At the r2SCAN+U level, NiB4O7 [Cmcm] shows a vibrational entropy at 50 K of 1 J/(mol K), a vibrational entropy at 100 K of 12 J/(mol K), a vibrational entropy at 200 K of 52 J/(mol K), a vibrational entropy at 298 K of 100 J/(mol K), a vibrational entropy at 600 K of 236 J/(mol K) and a vibrational entropy at 1000 K of 368 J/(mol K).